HfOsB (#189) / r2SCAN meta-GGA / cell volume V: 235.3 Å³ / number of formula units Z: 6
RuCo2Ag (#156) / GGA-PBE / volume of the unit cell: 53.71 Å³ / number of formula units Z: 1 / volume per atom: 13.43 Å³
ZrW2O8 (#164) / r2SCAN+D3(BJ) / unit-cell volume: 176.1 Å³ / number of formula units Z: 1
cubic double perovskite Ba2BiTaO6 / r2SCAN meta-GGA / unit cell volume (40 atoms): 638.9 Å³
CaZnPN (P4/nmm) / r2SCAN meta-GGA / unit cell volume (Z = 2): 125.0 Å³
Y36W5MoO72 (#2) / r2SCAN meta-GGA / conventional cell volume: 1539 Å³ / number of formula units Z: 1 / volume per atom: 13.50 Å³
Tl2TeBr6 (#128) / GGA-PBE / cell volume: 651.4 Å³ / number of atoms in the cell: 18 / volume per atom: 36.19 Å³
Sc2IrAg (#71) / HSE06 hybrid DFT / unit cell volume: 144.0 Å³ / number of formula units Z: 2
MoN (#194) / MACE-MPA-0 (machine-learned potential) / cell volume V: 79.48 Å³ / number of atoms in the cell: 8
MgZn5SeTe5 (#156) / GGA-PBEsol / unit cell volume: 332.3 Å³ / number of atoms in the cell: 12
MnCoFe3Ni3 (#107) / r2SCAN meta-GGA / unit-cell volume (Z = 4): 368.7 Å³
orthorhombic CuTe / r2SCAN+D3 / unit cell volume: 89.52 Å³ / number of atoms in the cell: 4
Zn35CrO36 (#156) / r2SCAN meta-GGA / unit-cell volume: 853.2 Å³ / number of atoms in the cell: 72
Pb4ZnS4Te (#44) / r2SCANh / conventional cell volume (20 atoms): 667.1 Å³
LaOsPtSi2 (#119) / r2SCAN+rVV10 / unit cell volume: 177.1 Å³ / number of atoms in the cell: 10 / volume per atom: 17.71 Å³
Cs2AgAuTe2 (#38) / rev-vdW-DF2 / unit cell volume: 452.6 Å³ / number of atoms in the cell: 12
AgI (#216) / r2SCAN+rVV10 / unit cell volume: 276.9 Å³ / number of formula units Z: 4
NbWS2Se2 (#156) / PBE+D3(BJ) / unit-cell volume: 115.2 Å³ / number of formula units Z: 1
Ti3Rh4In (C2/m) / PET-OMAD-S (machine-learned potential) / volume of the conventional unit cell (16 atoms): 239.3 Å³
ordered Hg0.6Cd0.4Te (#5) / r2SCAN+rVV10 / volume of the unit cell (20 atoms): 693.4 Å³ / volume per atom: 34.67 Å³
NbNi3 (#59) / HSE06 hybrid DFT / conventional cell volume (Z = 2): 95.53 Å³
KNaZn2BiSb (#8) / GGA-PBEsol / volume of the unit cell: 340.5 Å³ / number of atoms in the cell: 12
KSnSb (#186) / GGA-PBE / conventional cell volume: 227.2 Å³ / number of formula units Z: 2
Ba3BeN2O (#123) / mBEEF / cell volume V: 145.3 Å³ / number of formula units Z: 1
CsV2P2 (#139) / PET-OMat-S (machine-learned potential) / volume of the unit cell: 237.5 Å³ / number of atoms in the cell: 10
Zn4FeScO7 (#156) / r2SCAN+U / volume of the conventional unit cell: 151.6 Å³ / number of atoms in the cell: 13 / volume per atom: 11.66 Å³
KZnSH (#166) / GGA-PBEsol / volume of the conventional unit cell (hexagonal axes, Z = 6): 457.5 Å³
NbCo6Al5 (#65) / r2SCAN meta-GGA / volume of the conventional unit cell (24 atoms): 288.7 Å³
Ge2MoN4 (#187) / r2SCAN meta-GGA / unit cell volume: 162.4 Å³ / number of formula units Z: 2
NdGaGe2O7 (#14) / r2SCAN+rVV10 / unit-cell volume (Z = 4): 542.5 Å³
K2BaPtO4 (#119) / GGA-PBEsol / conventional cell volume: 271.9 Å³ / number of atoms in the cell: 16 / volume per atom: 17.00 Å³
Y6ScInN8 (R-3m) / LAK / unit cell volume (hexagonal axes): 689.1 Å³ / number of formula units Z: 3